Calculated properties

Task: estimate the PBEsol result for Co substituting for Ca in cubic CaSiO3 perovskite (Pm-3m) (12.5% Co).
Answer: net spin magnetisation per cell 3 Bohr magnetons